tetragonal Ba4AlBi4 in P42/nmc | r²SCAN+rVV10 | ΔEf: -1.0 eV atom⁻¹
monoclinic K2V8O21 in C2/m | r²SCAN shifted to the HSE06 gap | index of refraction at 589 nm along a principal axis tilted 19° from a: 2.31 | RI at 589 nm (18° from the c axis): 2.41 | refractive index along the b axis at 589 nm: 2.59
tetragonal Hf4NiAs in I422 | DFT (r2SCAN) | imaginary dielectric function ε2 (interband only) at 3 eV: 14 | imaginary dielectric function ε2 (interband only) at 5 eV: 8.8
tetragonal AgAuGa4 in P4/mmm | DFT (r2SCAN) | ħω_p (intraband, unscreened): 7.85 eV | smallest principal value of unscreened ħω_p: 7.69 eV | lowest plasmon energy: 14.16 eV | −ε1/ε2 at 633 nm: 0.05 | absorptance averaged over the solar spectrum in the opaque limit: 23 % | daylight transmittance of a 10 nm film: 10 %